- CaY₂H₄O₂ (Imm2, no. 44): r²SCAN, averaged at 300 K mean hole mass 0.84 mₑ